Hf4Co3As4 in P-43m, no spin by DFT (r2SCAN) → ΔHf -0.86 eV/atom
Fe2TiVO6 in P1 by r²SCAN+U → ΔHf -2.34 eV/atom
BaZnO₂ (barium zinc oxide) in #62 by DFT (r2SCAN) → ΔHf -2.21 eV/atom
NaBeN in Pnma by r²SCAN+rVV10 → ΔHf -0.76 eV/atom
La3Y4Pd2Ag3 in P4/mmm, no spin by DFT (r2SCAN) → ΔHf -0.43 eV/atom
WTaGe in #156 by DFT (PBEsol) → ΔHf 0.26 eV/atom
Tl₂Pd₆B in #123 by DFT (r2SCAN) → ΔHf -0.26 eV/atom
Hf₁₀Li₁₁O₁₂N₉ in #71 by hybrid DFT (HSE06) → ΔHf -2.31 eV/atom
TaZrS₃ in #162 by DFT (PBE) → ΔHf -1.27 eV/atom
Ga₃V₂ in #83 by DFT (r2SCAN) → ΔHf -0.20 eV/atom
W₃TaAs in #129, nonmagnetic calculation by DFT (r2SCAN) → ΔHf -0.15 eV/atom
FeAg₂Li₃Cl₈ in #12 by r²SCAN+U → ΔHf -1.34 eV/atom
AlMo₂Ti₂C₃ in #194 by DFT (PBE) → ΔHf -0.58 eV/atom
BaRhGe in P4/nmm by optB88-vdW → ΔHf -0.70 eV/atom
Ruddlesden–Popper Cd₂Cs₃Cl₇ by DFT (PBE) → ΔHf -1.62 eV/atom
cubic perovskite MoPbO₃ in #221 by DFT (PBEsol) → ΔHf -1.66 eV/atom